compound & symmetry & method & remark & result \\
\hline
orthorhombic AgTlS & Pnma & r2SCAN+rVV10 & - & net magnetic moment μ 0.00 μ_B/atom \\
amorphous SiO$_2$/predominantly crystalline HfO$_2$ with an oxide layer of 50% niobium and 50% terbium & - & r2SCAN meta-GGA & a learned potential made the glass & V$_t$ shift -0.138 V; thickness increase 2.985 Å; per-cation energy referenced to the corresponding crystalline oxide -0.126 eV \\